Computed values

We ran GGA-PBEsol on TlFe2Te3 in Cmcm, orthorhombic and found that its cell volume V (Z = 4) is 603.4 Å³.
When MoWNbSe6 in Cm, monoclinic is calculated with GFN1-xTB (tight binding), the cell volume V is 330.9 Å³ and the number of atoms in the cell is 18.
When La5Au in P4/mmm is calculated with r²SCAN, the cell volume V is 199.9 Å³, the number of atoms in the cell is 6 and the volume per atom is 33.32 Å³.
We ran r²SCAN on RbCs2SbF6 in R3, rhombohedral and found that its cell volume V (hexagonal axes) is 665.5 Å³ and its number of atoms in the cell is 30.
When Cs3RbPd2Te4 in C2 is calculated with SevenNet-l3i5 (machine-learned potential), the cell volume V is 782.9 Å³ and the number of formula units Z is 2.
We ran r²SCAN on Au4Pd3TiSc in Cm, monoclinic and found that its cell volume V is 295.2 Å³ and its number of formula units Z is 2.
When V6Cd3HgAg2Sr4O24 in C2/c, monoclinic is calculated with r²SCAN, the cell volume V is 2218 Å³ and the number of atoms in the cell is 160.
We ran r²SCAN on Al5Ru6W in Cmmm, orthorhombic and found that its cell volume V (Z = 2) is 324.9 Å³.
We ran HSE06+D3(BJ) on HfSn2Se6 in R-3 and found that its cell volume V (hexagonal axes, Z = 3) is 667.3 Å³.
We ran rVV10 on HfWSe4 in P-3m1 and found that its cell volume V is 280.9 Å³ and its number of atoms in the cell is 12.
We ran r²SCAN on Zn2AuTc in P4/mmm, tetragonal and found that its cell volume V (4 atoms) is 59.12 Å³ and its volume per atom is 14.78 Å³.
We ran GGA-PBEsol on Ga3AlPAs3 in P3m1 and found that its cell volume V is 176.3 Å³ and its number of formula units Z is 1.
When Co2ZrSb2 in P-3m1, trigonal is calculated with r²SCAN, the cell volume V is 91.10 Å³, the number of atoms in the cell is 5 and the volume per atom is 18.22 Å³.
When IrCeSi3 in I4mm, tetragonal is calculated with r²SCAN, the cell volume V (Z = 2) is 176.4 Å³.
When In2BaTe2Se2 in Cccm, orthorhombic is calculated with r2SCAN+rVV10, the cell volume V is 972.4 Å³ and the number of atoms in the cell is 28.
We ran MACE-MPA-0+D3(BJ) (machine-learned potential) on In2Br4ICl in Cm and found that its cell volume V is 512.4 Å³ and its number of atoms in the cell is 16.
When Rb3Ag2AuCl6 in C2/m is calculated with GGA-PBEsol, the cell volume V is 1001 Å³ and the number of formula units Z is 2.
We ran r²SCAN on In3AlN4 in P-43m, cubic and found that its cell volume V (8 atoms) is 113.0 Å³.
When Mg5SeS4 in I4/mmm, tetragonal is calculated with r²SCAN, the cell volume V is 364.0 Å³ and the number of atoms in the cell is 20.
We ran PET-MAD-S 1.6 (machine-learned potential) on Pb3GeS4 in Pmn21, orthorhombic and found that its cell volume V is 416.4 Å³, its number of atoms in the cell is 16 and its volume per atom is 26.03 Å³.
We ran r²SCAN on magnesium bromate (Mg(BrO3)2) in Fdd2, orthorhombic and found that its cell volume V (Z = 8) is 931.0 Å³.
When Hg4SnZnS2Se4 in Cm, monoclinic is calculated with GGA-PBEsol, the cell volume V (Z = 2) is 646.2 Å³.
We ran r2SCAN+rVV10 on Hg3Ge in R-3m and found that its cell volume V (hexagonal axes, Z = 6) is 567.1 Å³.
We ran r²SCAN on Al3Li2KSi2O10 in C2, monoclinic and found that its cell volume V (36 atoms) is 483.8 Å³.